Simulation summary

At the PBEsol level, the (11-20) surface of HgScRbBr6 [P312, #149] (7.1 Å thin film) shows a conduction band minimum below the vacuum level of 4.36 eV.

At the vdW-DF3-opt2 level, MnBaO3 [P6_3mc, #186] (remark: in its own antiferromagnetic order) shows a total magnetic moment per atom of 0.00 μB/atom.

According to HSE06, a neutral S vacancy (2-fold site) in CaSn2S4 [Ama2] (28-atom cell, from the pure elements) has a defect formation energy of 0.73 eV.

According to DD-r2SCANH, RbGaBr6 [P1] has a computed lowest direct bandgap of 5.075 eV.